Within r2SCAN+rVV10, KHg$_{2}$O$_{2}$I [P6$_{2}$22] is found to have a maximum phonon wavenumber of 676 1/cm, a highest longitudinal-optic mode frequency at the Brillouin zone centre of 676 1/cm, a first moment of the normalized phonon density of states of 201 1/cm, a T$_{D}$ derived from the average phonon frequency of 385 K, a largest phonon band gap of 135 1/cm and a ZPVE of 37.3 meV per atom.
BaPoTeO$_{6}$ [P312] was studied in r2SCAN shifted to the HSE06 gap with spin–orbit coupling, where its n(E ⊥ c) at 589 nm equals 2.16 and its c-axis refractive index at 589 nm equals 1.99.
Within HSE06, Lu$_{7}$YO$_{12}$ [I2$_{1}$2$_{1}$2$_{1}$] is found to have a computed band gap of 5.36 eV.
A (10-10)-oriented surface of MgIn$_{2}$ [P-62m] (slab thickness = 9.7 Å) was studied in r2SCAN, where its work function equals 3.71 eV.
Within r2SCAN, B2AsP [P3m1] is found to have a formation energy from the elements of -0.26 eV atom⁻¹.
Ti$_{2}$MoAl [P4/mmm] was studied in HSE06, where its computed band gap equals 0.00 eV.
Within HSE06, Rh$_{5}$Co [P-3m1] is found to have a total magnetic moment per atom of 0.57 μB/atom.
Within HSE06, bismuth(III) selenite [P2$_{1}$/c] is found to have a computed band gap of 4.79 eV.